First-principles data

PBEsol+DMFT gives Mg3CoAu2 (P4/mmm) a largest long-lived d-shell local moment in the paramagnetic state of 0.491 Bohr magnetons, a largest unscreened (instantaneous) d-shell local moment of 1.371 Bohr magnetons and a quasiparticle mass renormalization of 1.581.
PBEsol+DMFT predicts that the (100) surface plane of NiCaAsN (P4/nmm) (d<sub>slab</sub> = 7.3 Å) has a largest long-lived d-shell local moment in the paramagnetic state of 0.019 Bohr magnetons, a largest unscreened (instantaneous) d-shell local moment of 0.736 Bohr magnetons and a quasiparticle mass renormalization of 1.027.
PBEsol+DMFT gives a Ru dopant on a Ga site (Ru<sub>Ga</sub>) in titanium gallium nitride (Ti<sub>2</sub>GaN) (P6<sub>3</sub>/mmc) (substituted fraction x = 1/8) a largest long-lived d-shell local moment in the paramagnetic state of 0.126 Bohr magnetons and a largest unscreened (instantaneous) d-shell local moment of 1.551 Bohr magnetons.
PBEsol+DMFT predicts that lead iron tantalum oxide (Pb<sub>2</sub>FeTaO<sub>6</sub>) (P4/mmm) (biaxially strained by -3.6% in the (110) plane, cell otherwise fixed) (remark: not the ground state) has a largest long-lived d-shell local moment in the paramagnetic state of 4.593 Bohr magnetons and a largest unscreened (instantaneous) d-shell local moment of 4.631 Bohr magnetons.
PBEsol+DMFT predicts that lithium nickel oxide (Li<sub>3</sub>NiO<sub>2</sub>) (P4<sub>2</sub>/mnm) has a largest long-lived d-shell local moment in the paramagnetic state of 1.029 Bohr magnetons and a largest unscreened (instantaneous) d-shell local moment of 1.171 Bohr magnetons.
PBEsol+DMFT predicts that Ni5PtAl2 (I4/mmm) has a largest long-lived d-shell local moment in the paramagnetic state of 0.185 Bohr magnetons, a largest unscreened (instantaneous) d-shell local moment of 1.007 Bohr magnetons and a quasiparticle mass renormalization of 1.671.
PBEsol+DMFT predicts that intermetallic Zr<sub>2</sub>IrCo (R-3m) (+1.5% shear deformation between [110] and [001]) has a largest long-lived d-shell local moment in the paramagnetic state of 0.714 Bohr magnetons, a largest unscreened (instantaneous) d-shell local moment of 1.524 Bohr magnetons and a quasiparticle mass renormalization of 1.699.
PBEsol+DMFT gives VSn (I4/mmm) a largest long-lived d-shell local moment in the paramagnetic state of 0.298 Bohr magnetons, a largest unscreened (instantaneous) d-shell local moment of 1.922 Bohr magnetons and a quasiparticle mass renormalization of 1.312.